Formula  Symmetry  Functional  Remark  Result
Ir6FeTi  P-6m2  OFR2  not the ground state  unit cell volume (8 atoms) 110.9 Å³
Mn4YB4  P2/c  r2SCAN  -  unit cell volume 198.0 Å³; number of formula units Z 2
LiGaS2  I-42d  PBEsol  doubtful  unit cell volume 315.1 Å³; number of atoms in the cell 16
NiIrFeNb  P2/m  HSE06  -  unit cell volume 54.29 Å³; number of formula units Z 1
FeCuO2  R-3  HSE06  -  unit cell volume (hexagonal axes, 144 atoms) 2252 Å³
GaHg2CuTe2S2  C2  PET-OMat-S (machine-learned potential)  -  unit cell volume 436.3 Å³; number of atoms in the cell 16; volume per atom 27.27 Å³
Sr2CaCu  P4mm  MS-B86bl  -  unit cell volume 155.4 Å³; number of formula units Z 1
Nb2Pd3Ni3Li4O16  P1  r2SCAN+U  -  unit cell volume (28 atoms) 294.6 Å³
Bi2PbO5  Pnma  r2SCAN+rVV10  -  unit cell volume (Z = 4) 503.4 Å³
B2 AlRh  -  r2SCAN  -  unit cell volume (Z = 1) 26.52 Å³
3R-TaS2  -  rev-vdW-DF2  -  unit cell volume (hexagonal axes, 9 atoms) 173.7 Å³; volume per atom 19.30 Å³
calcite LuBO3  -  LDA  -  unit cell volume (hexagonal axes) 326.4 Å³; number of atoms in the cell 30
NaHfTa6Bi  P4/nmm  r2SCAN  -  unit cell volume 378.7 Å³; number of atoms in the cell 18; volume per atom 21.04 Å³
PtIrCoFe  P4mm  r2SCAN  -  unit cell volume 53.20 Å³; number of atoms in the cell 4; volume per atom 13.30 Å³
rock-salt CrN  -  OFR2  -  unit cell volume (8 atoms) 69.36 Å³
NbVC  R3m  SOGGA  -  unit cell volume (hexagonal axes) 110.5 Å³; number of atoms in the cell 9